When SrCa₂F₇ [Cm] is calculated with r2SCAN meta-GGA, the gap slope with pressure is -12.4 meV/GPa, the calculated gap slope with log volume is 0.98 eV, the calculated least direct gap slope with log volume is 0.98 eV, the log moment slope with log volume is 0.07 and the hydrostatic bulk modulus is 78.6 GPa.

We ran r2SCAN+rVV10 on Ba₅Te₄S [Immm] and found that its gap slope with pressure is -58.6 meV/GPa, its calculated gap slope with log volume is 2.00 eV, its calculated least direct gap slope with log volume is 2.08 eV and its hydrostatic bulk modulus is 34.2 GPa.

We ran r2SCAN+U on Mn₇F₁₈ [P1̄] and found that its gap slope with pressure is -27.3 meV/GPa, its calculated gap slope with log volume is 0.65 eV, its calculated least direct gap slope with log volume is 0.60 eV, its log moment slope with log volume is 0.02 and its hydrostatic bulk modulus is 23.9 GPa.

We ran r2SCAN meta-GGA on LaRh₂O₆ [P3̄1m] and found that its gap slope with pressure is -0.8 meV/GPa, its calculated gap slope with log volume is 0.11 eV, its calculated least direct gap slope with log volume is -0.13 eV, its log moment slope with log volume is 0.31 and its hydrostatic bulk modulus is 144 GPa.

When La₃SbO₇ [Cmcm] is calculated with r2SCAN meta-GGA, the gap slope with pressure is 31.9 meV/GPa, the calculated gap slope with log volume is -4.61 eV, the calculated least direct gap slope with log volume is -5.71 eV and the hydrostatic bulk modulus is 145 GPa.

When NaNdS₂ [R3̄m] is calculated with r2SCAN meta-GGA (remark: 4f levels left out), the gap slope with pressure is -64.1 meV/GPa, the calculated gap slope with log volume is 2.76 eV, the calculated least direct gap slope with log volume is 2.07 eV and the hydrostatic bulk modulus is 43.1 GPa.

We ran r2SCAN meta-GGA on NH4CaCl3 [Pmc21] and found that its gap slope with pressure is 95.5 meV/GPa, its calculated gap slope with log volume is -2.62 eV, its calculated least direct gap slope with log volume is -2.62 eV and its hydrostatic bulk modulus is 27.5 GPa.

We ran r2SCAN meta-GGA on monoclinic neodymium aluminum borate [C2/c] (remark: 4f levels left out) and found that its gap slope with pressure is 6.3 meV/GPa, its calculated gap slope with log volume is -1.20 eV, its calculated least direct gap slope with log volume is -1.20 eV and its hydrostatic bulk modulus is 189 GPa.

When AgVTeO₆ [P3̄1c] is calculated with r2SCAN meta-GGA, the gap slope with pressure is -47.2 meV/GPa, the calculated gap slope with log volume is 3.09 eV, the calculated least direct gap slope with log volume is 2.37 eV and the hydrostatic bulk modulus is 65.5 GPa.

We ran r2SCAN meta-GGA on SrZn₂N₂ [C2/m] and found that its gap slope with pressure is 42.1 meV/GPa, its calculated gap slope with log volume is -4.97 eV, its calculated least direct gap slope with log volume is -4.97 eV and its hydrostatic bulk modulus is 118 GPa.

When cubic magnesium arsenide [Ia3̄] is calculated with r2SCAN meta-GGA, the gap slope with pressure is -14.9 meV/GPa, the calculated gap slope with log volume is 0.81 eV, the calculated least direct gap slope with log volume is 0.81 eV and the hydrostatic bulk modulus is 54.6 GPa.

We ran r2SCAN meta-GGA on MgBeSn₂P₄ [I4̄] and found that its gap slope with pressure is 31.4 meV/GPa, its calculated gap slope with log volume is -2.20 eV, its calculated least direct gap slope with log volume is -2.32 eV and its hydrostatic bulk modulus is 70.1 GPa.

When BaAgTeCl [P4/nmm] is calculated with r2SCAN+rVV10, the gap slope with pressure is -46.5 meV/GPa, the calculated gap slope with log volume is 1.78 eV, the calculated least direct gap slope with log volume is 1.78 eV and the hydrostatic bulk modulus is 38.3 GPa.

We ran r2SCAN meta-GGA on Cu₂RuO₅ [C2/m] and found that its gap slope with pressure is -22.2 meV/GPa, its calculated gap slope with log volume is 0.82 eV, its calculated least direct gap slope with log volume is 0.62 eV, its log moment slope with log volume is -0.06 and its hydrostatic bulk modulus is 37.0 GPa.

When Sr₂FeSbO₆ [I4/m] is calculated with r2SCAN+U, the gap slope with pressure is 7.3 meV/GPa, the calculated gap slope with log volume is -1.20 eV, the calculated least direct gap slope with log volume is 0.06 eV, the log moment slope with log volume is 0.00 and the hydrostatic bulk modulus is 165 GPa.

When Cu2FeInSe4 [I-42m] is calculated with r2SCAN meta-GGA, the gap slope with pressure is -8.8 meV/GPa, the calculated gap slope with log volume is 0.59 eV, the calculated least direct gap slope with log volume is 0.61 eV, the log moment slope with log volume is 0.17 and the hydrostatic bulk modulus is 66.5 GPa.

We ran r2SCAN meta-GGA on mückeite (BiCuNiS₃) and found that its gap slope with pressure is 3.9 meV/GPa, its calculated gap slope with log volume is -0.24 eV, its calculated least direct gap slope with log volume is -0.37 eV and its hydrostatic bulk modulus is 60.2 GPa.

We ran r2SCAN meta-GGA on Ba₃HoRu₂O₉ [P6₃/mmc] (remark: 4f levels left out; 4f moments left out) and found that its gap slope with pressure is 16.7 meV/GPa, its calculated gap slope with log volume is -2.23 eV, its log moment slope with log volume is 0.14 and its hydrostatic bulk modulus is 133 GPa.

We ran r2SCAN+U on NiIr2F8 [C2/m] and found that its gap slope with pressure is 3.0 meV/GPa, its calculated gap slope with log volume is -0.32 eV, its calculated least direct gap slope with log volume is -0.70 eV, its log moment slope with log volume is 0.19 and its hydrostatic bulk modulus is 106 GPa.

We ran r2SCAN+rVV10 on potassium bismuthide [P6₃cm] and found that its gap slope with pressure is 110 meV/GPa, its calculated gap slope with log volume is -1.32 eV, its calculated least direct gap slope with log volume is -1.71 eV and its hydrostatic bulk modulus is 12.0 GPa.

When LaCrSeO₆ [P3̄1c] is calculated with r2SCAN+U, the gap slope with pressure is 12.7 meV/GPa, the calculated gap slope with log volume is -1.95 eV, the calculated least direct gap slope with log volume is -1.86 eV, the log moment slope with log volume is 0.14 and the hydrostatic bulk modulus is 154 GPa.

When lanthanum yttrium sulfide [P2₁/m] is calculated with r2SCAN meta-GGA, the gap slope with pressure is -37.4 meV/GPa, the calculated gap slope with log volume is 2.88 eV, the calculated least direct gap slope with log volume is 2.88 eV and the hydrostatic bulk modulus is 77.1 GPa.

When Rb2GeSe3 [C2/m] is calculated with r2SCAN+rVV10, the gap slope with pressure is -25.1 meV/GPa, the calculated gap slope with log volume is 0.41 eV, the calculated least direct gap slope with log volume is -0.04 eV and the hydrostatic bulk modulus is 16.5 GPa.

We ran r2SCAN+rVV10 on C₁₄H₁₁N₃S₂ [P1̄] and found that its gap slope with pressure is -73.8 meV/GPa, its calculated gap slope with log volume is 1.03 eV, its calculated least direct gap slope with log volume is 0.87 eV and its hydrostatic bulk modulus is 13.9 GPa.